First-principles data

2-MnP4 (P-1) by vdW-DF3-opt2 => volume of the conventional unit cell 145.1 Å³, number of atoms in the cell 10
Y2CoIn2 (C2/m) by PET-OMat-S (machine-learned potential) => volume of the conventional unit cell 475.5 Å³, number of formula units Z 4
Al3 Ga1 Nb2 (R-3m) by DFT (r2SCAN) => volume of the conventional unit cell (hexagonal axes) 280.8 Å³, number of formula units Z 3
As1 C2 Cl1 Mn4 (P-6m2) by DFT (PBEsol) => volume of the conventional unit cell (8 atoms) 89.99 Å³, volume per atom 11.25 Å³